First-principles data

When alpha-quartz SiO2 is calculated with DFT (PBE), the volume of the unit cell (Z = 3) is 120.9 Å³.

We ran r2SCAN+rVV10 on CdBi2O2Se2 [#137] and found that its unit cell volume is 288.1 Å³ and its number of atoms in the cell is 14.

When RuNb2O5 (ruthenium niobium oxide) [#12] is calculated with r2SCAN meta-GGA, the conventional cell volume (160 atoms) is 2235 Å³.

When Ga2AlP3 (gallium aluminum phosphide) [#21] is calculated with DFT (PBE), the unit cell volume (24 atoms) is 500.5 Å³.

When YGa7(BF4)8 [I-42m] is calculated with r2SCAN meta-GGA, the unit cell volume (96 atoms) is 1682 Å³.

We ran r2SCAN meta-GGA on intermetallic ScNi4Sn [#216] and found that its unit-cell volume (Z = 4) is 319.2 Å³ and its volume per atom is 13.30 Å³.

When intermetallic Cu3Au3Ga2 [#69] is calculated with PET-OMAD-S (machine-learned potential), the volume of the unit cell (Z = 4) is 462.8 Å³.

When RbBaAs (rubidium barium arsenide) [#62] is calculated with r2SCAN+rVV10, the unit-cell volume is 457.9 Å³ and the number of atoms in the cell is 12.

When CsBiRe2O8 [P-3m1] is calculated with r2SCAN meta-GGA, the unit cell volume (12 atoms) is 263.0 Å³ and the volume per atom is 21.92 Å³.

We ran SevenNet-l3i5 (machine-learned potential) on In2AlAs3 (indium aluminum arsenide) [#8] and found that its unit-cell volume is 330.8 Å³ and its number of formula units Z is 2.

When Y4Cd3F18 (yttrium cadmium fluoride) [#217] is calculated with r2SCAN meta-GGA, the volume of the unit cell (Z = 2) is 610.0 Å³.

When Ge2SSe [R-3m] is calculated with DFT (PBEsol), the volume of the conventional unit cell (hexagonal axes) is 242.0 Å³ and the number of atoms in the cell is 12.